Simulation summary

CaPuO4 (R-3m), Ca_Pu×, 24-atom simulation cell, with respect to the elemental phases / r2SCAN meta-GGA (remark: doubtful) / ΔEf 6.20 eV
Ba2TlNbO6 (R-3), H_i×, 30-atom simulation cell, with respect to the elemental phases / HSE06 hybrid DFT (remark: doubtful: it includes the strain energy of another functional's geometry) / ΔEf 0.95 eV
NaAgO (Cmme), neutral Ag interstitial, 24-atom cell, from the pure elements / HSE06 hybrid DFT (remark: doubtful: it includes the strain energy of another functional's geometry) / ΔEf 3.72 eV
Ca2RhGeSn (C2/m), neutral Ca vacancy (6-fold site), 30-atom cell, from the pure elements / r2SCAN meta-GGA / ΔEf 2.58 eV
In5GaP6 (C222), P_i×, 24-atom simulation cell, with respect to the elemental phases / r2SCAN meta-GGA / ΔEf 3.51 eV
Cs2NaTlF6 (Fm-3m), Vac_Cs×, 40-atom simulation cell, with respect to the elemental phases / DFT (PBEsol) / ΔEf 6.61 eV
Fr2NiF6 (Fm-3m), neutral H interstitial, 36-atom cell, from the pure elements / HSE06 hybrid DFT (remark: doubtful: it includes the strain energy of another functional's geometry) / ΔEf 2.29 eV
ScZr2N3 (C2/m), Vac_N×, under nitrogen-rich conditions / r2SCAN meta-GGA / ΔEf 3.99 eV